Calculated properties

ReLa$_{2}$O$_{5}$(121) slab in No. 87
functional: r²SCAN
surface energy: 1.03 J/m2

GaPdRuHf(100) slab in No. 119, slab thickness = 8.4 Å
functional: PET-OMAD-S (machine-learned potential)
surface energy: 1.81 J/m2

ordered Hf$_{0.5}$Ti$_{0.5}$S$_{2}$(001) slab in No. 4, slab thickness = 12.2 Å
functional: BLYP
remark: doubtful: it includes the strain energy of another functional's geometry
surface energy: 0.81 J/m2

KNiVO4 in R-3, (0001) surface
functional: r2SCAN+U
surface energy: 0.19 J/m2